Computed values

Tl$_2$BiO$_5$ (No. 15), -0.75% uniaxial deformation along [100] by PBEsol → cell volume per atom 15.2 Å3/atom
Tc3Ge5 (P-4n2) by r2SCAN → cell volume per atom 15.3 Å3/atom